| Crystal | Space group | Theory | L* | a* (CIELAB colour) | CIELAB b* | Chroma C* |
|---|---|---|---|---|---|---|
| Sr2AuGa3 | P-6m2 | r2SCAN | 79 | -5 | 3 | 6 |
| Ba4Pt2Bi5 | P2/m | r²SCAN+rVV10 | 73 | 0.00 | 2 | 2 |
| Zr5Si3P | P63/mcm | r2SCAN | 77 | -1 | 5 | 5 |
| CsCl-type LiPd | Pm-3m | r2SCAN | 80 | -1 | 2 | 3 |
| Sr2Pd3Zn4Ga | P-4m2 | r2SCAN | 87 | -1 | 9 | 9 |
| LaRhSn | P-62m | r2SCAN | 77 | -1 | 3 | 3 |
| AuSn2Bi | Cmcm | r²SCAN+rVV10 | 90 | -2 | 1 | 2 |
| TaMoGa | I4mm | r2SCAN | 77 | 1 | 0.00 | 1 |